r2SCAN gives the Ta-Mg pair (Ta_Hf–Mg_Hf) in monoclinic hafnium oxide a pair binding energy ((Mg_Hf–Ta_Hf)⁻ from Mg_Hf²⁻ + Ta_Hf⁺, energy released on pairing) of 0.59 eV, a pair binding energy ((Mg_Hf–Ta_Hf)²⁻ from Mg_Hf²⁻ + Ta_Hf⁰, energy released on pairing) of 0.13 eV and a pair binding energy ((Mg_Hf–Ta_Hf)³⁻ from Mg_Hf²⁻ + Ta_Hf⁻, energy released on pairing) of -0.29 eV.

PBE0 predicts that C on N's site next to C on N's site in wurtzite AlN [P63mc] (remark: C_N–C_N(+4) may not be converged) has a pair binding energy ((C_N–C_N)⁴⁺ from C_N⁺ + C_N³⁺, energy released on pairing) of 3.65 eV.

r2SCAN gives the Te-S pair (Te_As–S_As) in zinc-blende gallium arsenide a pair binding energy ((S_As–Te_As)²⁺ from S_As⁺ + Te_As⁺, energy released on pairing) of -0.26 eV.

HSE06 predicts that the vacancy-Te pair (V_Ga–Te_As) in CuAu-I ordered InGaAs₂ [P-4m2] (modeled as an ordered alloy) (remark: v_Ga can rearrange into a lower defect) has a pair binding energy ((Te_As–V_Ga)⁻ from Te_As⁺ + V_Ga²⁻, energy released on pairing) of 1.07 eV and a pair binding energy ((Te_As–V_Ga)²⁻ from Te_As⁺ + V_Ga³⁻, energy released on pairing) of 1.28 eV.

r2SCAN predicts that the Cl-C pair (Cl_O–C_O) in beta-gallium oxide [C2/m] (remark: C_O–Cl_O(+5) may not be converged; the host may rearrange around C_O–Cl_O(+5)) has a pair binding energy ((C_O–Cl_O)⁵⁺ from C_O⁴⁺ + Cl_O⁺, energy released on pairing) of -0.98 eV.

HSE06 gives the Ni-As pair (Niᵢ–As_Si) in c-silicon (remark: As_Si–Ni_i(0) is lower with its parts further apart) a pair binding energy ((As_Si–Niᵢ)⁰ from As_Si⁺ + Niᵢ⁰ + e⁻, energy released on pairing) of -0.08 eV.

r2SCAN gives the W-F pair (W_In–F_O) in monoclinic IGZO [P2/m] (modeled as an ordered alloy) a pair binding energy ((F_O–W_In)³⁺ from F_O⁺ + W_In²⁺, energy released on pairing) of -0.57 eV and a pair binding energy ((F_O–W_In)²⁺ from F_O⁺ + W_In⁺, energy released on pairing) of -0.34 eV.

HSE06 gives the H-C pair (Hᵢ–C_Si) in zinc-blende SiGe (modeled as an ordered alloy) (remark: C_Si–H_i can rearrange into a lower defect; C_Si(0) can rearrange into a lower defect) a pair binding energy (Fermi level in the middle of the gap, energy released on pairing) of 1.12 eV and a pair binding energy (neutral pair from neutral constituents, energy released on pairing) of 1.48 eV.

HSE06 predicts that the Sr-Ge pair (Sr_Zr–Ge_Zr) in monoclinic zirconia [P2₁/c] has a pair binding energy ((Ge_Zr–Sr_Zr)²⁻ from Ge_Zr⁰ + Sr_Zr²⁻, energy released on pairing) of 0.63 eV and a pair binding energy ((Ge_Zr–Sr_Zr)⁴⁻ from Ge_Zr²⁻ + Sr_Zr²⁻, energy released on pairing) of -0.42 eV.